Computed values

Within DFT-r2SCAN, cubic Sc3GaC [Pm-3m, #221] is found to have a solar absorptance of an opaque sample of 54 %, a T_lum (film thickness 10 nm) of 23 % and an average interband contribution to Im(ε) in the 800–2500 nm range of 17.
Within r²SCAN+rVV10, EuPo [Fm-3m] is found to have a solar absorptance of an opaque sample of 75 %, a T_lum (film thickness 10 nm) of 72 % and an average interband contribution to Im(ε) in the 800–2500 nm range of 4.2.
Within DFT-r2SCAN, cubic Ca3Pb [Pm-3m, #221] is found to have a solar absorptance of an opaque sample of 50 %, a T_lum (film thickness 10 nm) of 18 % and an average interband contribution to Im(ε) in the 800–2500 nm range of 13.
Within DFT-r2SCAN, orthorhombic BaLa2ScO5 [Immm, #71] is found to have a solar absorptance of an opaque sample of 80 %, a T_lum (film thickness 10 nm) of 84 %, a spectral width of the hyperbolic regime of 0.00 eV and an average interband contribution to Im(ε) in the 800–2500 nm range of 6.4.
hexagonal C [P63/mmc, #194] was studied in r²SCAN+rVV10, where its solar absorptance of an opaque sample equals 73 %, its T_lum (film thickness 10 nm) equals 58 %, its spectral width of the hyperbolic regime equals 0.00 eV and its average interband contribution to Im(ε) in the 800–2500 nm range equals 10.
Within r²SCAN+rVV10, monoclinic AgHg2InS4 [Cm, #8] is found to have a solar absorptance of an opaque sample of 76 %, a T_lum (film thickness 10 nm) of 70 %, a spectral width of the hyperbolic regime of 0.00 eV and an average interband contribution to Im(ε) in the 800–2500 nm range of 2.1.
Within r²SCAN+rVV10, monoclinic W2TeSe3 [Pm, #6] is found to have a solar absorptance of an opaque sample of 63 %, a T_lum (film thickness 10 nm) of 51 %, a spectral width of the hyperbolic regime of 0.00 eV and an average interband contribution to Im(ε) in the 800–2500 nm range of 12.
SmMgTl [P-62m] was studied in DFT-r2SCAN, where its solar absorptance of an opaque sample equals 42 %, its T_lum (film thickness 10 nm) equals 18 %, its spectral width of the hyperbolic regime equals 0.00 eV and its average interband contribution to Im(ε) in the 800–2500 nm range equals 35.
Within r²SCAN+rVV10, monoclinic AgTeSe3 [C2/m, #12] is found to have a solar absorptance of an opaque sample of 47 %, a T_lum (film thickness 10 nm) of 13 %, a spectral width of the hyperbolic regime of 0.00 eV and an average interband contribution to Im(ε) in the 800–2500 nm range of 6.8.
rhombohedral Ba2Pd6GaSb [R-3m, #166] was studied in DFT-r2SCAN, where its solar absorptance of an opaque sample equals 48 %, its T_lum (film thickness 10 nm) equals 29 %, its spectral width of the hyperbolic regime equals 0.00 eV and its average interband contribution to Im(ε) in the 800–2500 nm range equals 29.
hexagonal YbAuSb [P63mc, #186] was studied in DFT-r2SCAN, where its solar absorptance of an opaque sample equals 53 %, its T_lum (film thickness 10 nm) equals 23 %, its spectral width of the hyperbolic regime equals 0.00 eV and its average interband contribution to Im(ε) in the 800–2500 nm range equals 18.
Within r²SCAN+rVV10, trigonal Bi2SbTe3 [P-3m1, #164] is found to have a solar absorptance of an opaque sample of 34 %, a T_lum (film thickness 10 nm) of 7 %, a spectral width of the hyperbolic regime of 0.00 eV and an average interband contribution to Im(ε) in the 800–2500 nm range of 30.